Calculated properties

We ran r2SCAN on SnGaCu4 (No. 63) and found that its electric field gradient (EFG) Vzz at gallium nuclei is 4.49 ×10²¹ V/m², its gallium electric field gradient (EFG) asymmetry parameter is 0.26, its modulus of the gallium nuclear quadrupole coupling e²Qq/h is 18.6 MHz, its Ga NQR frequency ν_NQR (highest line) is 9.40 MHz, its electric field gradient (EFG) Vzz at tin nuclei is -14.7 ×10²¹ V/m² and its tin electric field gradient (EFG) asymmetry parameter is 0.15. When C16H28Cl6MnN4 (No. 2) is calculated with r2SCAN+rVV10, the electric field gradient (EFG) Vzz at manganese nuclei is 2.52 ×10²¹ V/m², the manganese electric field gradient (EFG) asymmetry parameter is 0.66, the modulus of the manganese nuclear quadrupole coupling e²Qq/h is 20.1 MHz and the Mn NQR frequency ν_NQR (highest line) is 5.62 MHz. We ran r2SCAN on Gd3Mg3PtGe2 (P-62m) and found that its electric field gradient (EFG) Vzz at gadolinium nuclei is -5.55 ×10²¹ V/m², its modulus of the gadolinium nuclear quadrupole coupling e²Qq/h is 170 MHz, its Gd NQR frequency ν_NQR (highest line) is 85.8 MHz, its electric field gradient (EFG) Vzz at magnesium nuclei is 1.05 ×10²¹ V/m² and its magnesium electric field gradient (EFG) asymmetry parameter is 0.74. We ran r2SCAN on Gd2VO8As (No. 119) and found that its electric field gradient (EFG) Vzz at vanadium nuclei is -4.47 ×10²¹ V/m², its vanadium electric field gradient (EFG) asymmetry parameter is 0.00, its modulus of the vanadium nuclear quadrupole coupling e²Qq/h is 5.62 MHz, its V NQR frequency ν_NQR (highest line) is 1.20 MHz, its electric field gradient (EFG) Vzz at arsenic nuclei is -3.30 ×10²¹ V/m² and its arsenic electric field gradient (EFG) asymmetry parameter is 0.00. We ran r2SCAN on Zr4FeRh (I422) and found that its electric field gradient (EFG) Vzz at zirconium nuclei is -7.85 ×10²¹ V/m², its zirconium electric field gradient (EFG) asymmetry parameter is 0.79, its modulus of the zirconium nuclear quadrupole coupling e²Qq/h is 33.4 MHz, its Zr NQR frequency ν_NQR (highest line) is 9.15 MHz, its electric field gradient (EFG) Vzz at iron nuclei is -0.83 ×10²¹ V/m² and its iron electric field gradient (EFG) asymmetry parameter is 0.00. When Zn2CdMg2Se5 (No. 44) is calculated with r2SCAN+rVV10, the electric field gradient (EFG) Vzz at magnesium nuclei is -0.193 ×10²¹ V/m², the magnesium electric field gradient (EFG) asymmetry parameter is 0.64, the modulus of the magnesium nuclear quadrupole coupling e²Qq/h is 0.930 MHz, the Mg NQR frequency ν_NQR (highest line) is 0.261 MHz, the electric field gradient (EFG) Vzz at cadmium nuclei is -2.45 ×10²¹ V/m² and the cadmium electric field gradient (EFG) asymmetry parameter is 0.40. When WSc6Sb2 (No. 189) is calculated with r2SCAN, the electric field gradient (EFG) Vzz at tungsten nuclei is 25.9 ×10²¹ V/m², the tungsten electric field gradient (EFG) asymmetry parameter is 0.00, the electric field gradient (EFG) Vzz at antimony nuclei is 0.95 ×10²¹ V/m², the antimony electric field gradient (EFG) asymmetry parameter is 0.00, the modulus of the antimony nuclear quadrupole coupling e²Qq/h is 12.5 MHz and the Sb NQR frequency ν_NQR (highest line) is 3.75 MHz. We ran r2SCAN on Na6O5PBr (No. 216) and found that its electric field gradient (EFG) Vzz at sodium nuclei is 2.53 ×10²¹ V/m², its sodium electric field gradient (EFG) asymmetry parameter is 0.18, its modulus of the sodium nuclear quadrupole coupling e²Qq/h is 6.37 MHz, its Na NQR frequency ν_NQR (highest line) is 3.20 MHz, its electric field gradient (EFG) Vzz at phosphorus nuclei is 0.00 ×10²¹ V/m² and its electric field gradient (EFG) Vzz at bromine nuclei is 0.00 ×10²¹ V/m². When Ir4WMg3 (No. 123) is calculated with r2SCAN, the electric field gradient (EFG) Vzz at tungsten nuclei is -2.09 ×10²¹ V/m² and the tungsten electric field gradient (EFG) asymmetry parameter is 0.00. When AgK2CsI4 (No. 63) is calculated with r2SCAN+rVV10, the electric field gradient (EFG) Vzz at cesium nuclei is 0.15 ×10²¹ V/m², the cesium electric field gradient (EFG) asymmetry parameter is 0.70, the modulus of the cesium nuclear quadrupole coupling e²Qq/h is 0.012 MHz, the Cs NQR frequency ν_NQR (highest line) is 0.003 MHz, the electric field gradient (EFG) Vzz at potassium nuclei is 0.55 ×10²¹ V/m² and the potassium electric field gradient (EFG) asymmetry parameter is 0.09. We ran r2SCAN on TaPdB (Cmcm) and found that its electric field gradient (EFG) Vzz at tantalum nuclei is -5.08 ×10²¹ V/m², its tantalum electric field gradient (EFG) asymmetry parameter is 0.29, its modulus of the tantalum nuclear quadrupole coupling e²Qq/h is 389 MHz, its Ta NQR frequency ν_NQR (highest line) is 82.7 MHz, its electric field gradient (EFG) Vzz at palladium nuclei is 1.24 ×10²¹ V/m² and its palladium electric field gradient (EFG) asymmetry parameter is 0.97. We ran r2SCAN on BiGaAu6 (No. 123) and found that its electric field gradient (EFG) Vzz at gallium nuclei is -5.87 ×10²¹ V/m², its gallium electric field gradient (EFG) asymmetry parameter is 0.00, its modulus of the gallium nuclear quadrupole coupling e²Qq/h is 24.3 MHz, its Ga NQR frequency ν_NQR (highest line) is 12.1 MHz, its electric field gradient (EFG) Vzz at bismuth nuclei is -20.8 ×10²¹ V/m² and its bismuth electric field gradient (EFG) asymmetry parameter is 0.00. When SnCd2GeAs4 (No. 82) is calculated with r2SCAN+rVV10, the electric field gradient (EFG) Vzz at tin nuclei is -0.23 ×10²¹ V/m², the tin electric field gradient (EFG) asymmetry parameter is 0.00, the electric field gradient (EFG) Vzz at germanium nuclei is 0.32 ×10²¹ V/m², the germanium electric field gradient (EFG) asymmetry parameter is 0.00, the modulus of the germanium nuclear quadrupole coupling e²Qq/h is 1.49 MHz and the Ge NQR frequency ν_NQR (highest line) is 0.249 MHz. When FeRh3Ga4 (P4/mmm) is calculated with r2SCAN, the electric field gradient (EFG) Vzz at iron nuclei is 2.14 ×10²¹ V/m² and the iron electric field gradient (EFG) asymmetry parameter is 0.39. When Pt9Cr2V (No. 123) is calculated with r2SCAN, the electric field gradient (EFG) Vzz at vanadium nuclei is -1.72 ×10²¹ V/m², the vanadium electric field gradient (EFG) asymmetry parameter is 0.00, the modulus of the vanadium nuclear quadrupole coupling e²Qq/h is 2.16 MHz, the V NQR frequency ν_NQR (highest line) is 0.463 MHz, the electric field gradient (EFG) Vzz at chromium nuclei is -0.30 ×10²¹ V/m² and the chromium electric field gradient (EFG) asymmetry parameter is 0.00. We ran r2SCAN on ErLiO2 (No. 141) and found that its electric field gradient (EFG) Vzz at lithium nuclei is 0.24 ×10²¹ V/m², its lithium electric field gradient (EFG) asymmetry parameter is 0.00, its modulus of the lithium nuclear quadrupole coupling e²Qq/h is 0.229 MHz and its Li NQR frequency ν_NQR (highest line) is 0.115 MHz. We ran r2SCAN+rVV10 on Nb6YRbCl18 (No. 146) and found that its electric field gradient (EFG) Vzz at rubidium nuclei is 0.45 ×10²¹ V/m², its rubidium electric field gradient (EFG) asymmetry parameter is 0.00, its modulus of the rubidium nuclear quadrupole coupling e²Qq/h is 1.45 MHz, its Rb NQR frequency ν_NQR (highest line) is 0.726 MHz, its electric field gradient (EFG) Vzz at yttrium nuclei is -0.60 ×10²¹ V/m² and its yttrium electric field gradient (EFG) asymmetry parameter is 0.00. We ran r2SCAN on Cu4Ni3Y2 (No. 69) and found that its electric field gradient (EFG) Vzz at yttrium nuclei is 4.63 ×10²¹ V/m², its yttrium electric field gradient (EFG) asymmetry parameter is 0.20, its electric field gradient (EFG) Vzz at copper nuclei is -2.99 ×10²¹ V/m², its copper electric field gradient (EFG) asymmetry parameter is 0.04, its modulus of the copper nuclear quadrupole coupling e²Qq/h is 15.9 MHz and its Cu NQR frequency ν_NQR (highest line) is 7.94 MHz. When CrMg6S8 (No. 225) is calculated with r2SCAN, the electric field gradient (EFG) Vzz at magnesium nuclei is -0.12 ×10²¹ V/m², the magnesium electric field gradient (EFG) asymmetry parameter is 0.12, the modulus of the magnesium nuclear quadrupole coupling e²Qq/h is 0.577 MHz, the Mg NQR frequency ν_NQR (highest line) is 0.173 MHz and the electric field gradient (EFG) Vzz at chromium nuclei is 0.00 ×10²¹ V/m². We ran r2SCAN+rVV10 on YPb2TlBr8 (No. 10) and found that its electric field gradient (EFG) Vzz at thallium nuclei is 5.24 ×10²¹ V/m², its thallium electric field gradient (EFG) asymmetry parameter is 0.48, its electric field gradient (EFG) Vzz at lead nuclei is -8.83 ×10²¹ V/m², its lead electric field gradient (EFG) asymmetry parameter is 0.52, its electric field gradient (EFG) Vzz at yttrium nuclei is 1.74 ×10²¹ V/m² and its yttrium electric field gradient (EFG) asymmetry parameter is 0.53. When Co2ZnSrF8 (No. 10) is calculated with r2SCAN+U, the electric field gradient (EFG) Vzz at strontium nuclei is 7.16 ×10²¹ V/m², the strontium electric field gradient (EFG) asymmetry parameter is 0.38, the modulus of the strontium nuclear quadrupole coupling e²Qq/h is 52.8 MHz, the Sr NQR frequency ν_NQR (highest line) is 8.70 MHz, the electric field gradient (EFG) Vzz at zinc nuclei is 2.70 ×10²¹ V/m² and the zinc electric field gradient (EFG) asymmetry parameter is 0.49. When Li5TaO5 (C2/m) is calculated with r2SCAN, the electric field gradient (EFG) Vzz at tantalum nuclei is 17.6 ×10²¹ V/m², the tantalum electric field gradient (EFG) asymmetry parameter is 0.23, the modulus of the tantalum nuclear quadrupole coupling e²Qq/h is 1348 MHz and the Ta NQR frequency ν_NQR (highest line) is 287 MHz. When Zn12Ag5Sr2 (No. 166) is calculated with r2SCAN, the electric field gradient (EFG) Vzz at strontium nuclei is 0.39 ×10²¹ V/m², the strontium electric field gradient (EFG) asymmetry parameter is 0.00, the modulus of the strontium nuclear quadrupole coupling e²Qq/h is 2.84 MHz and the Sr NQR frequency ν_NQR (highest line) is 0.474 MHz. When SnCdRbCs (No. 11) is calculated with r2SCAN, the electric field gradient (EFG) Vzz at cesium nuclei is -4.77 ×10²¹ V/m², the cesium electric field gradient (EFG) asymmetry parameter is 0.13, the modulus of the cesium nuclear quadrupole coupling e²Qq/h is 0.396 MHz, the Cs NQR frequency ν_NQR (highest line) is 0.085 MHz, the electric field gradient (EFG) Vzz at rubidium nuclei is -1.68 ×10²¹ V/m² and the rubidium electric field gradient (EFG) asymmetry parameter is 0.96.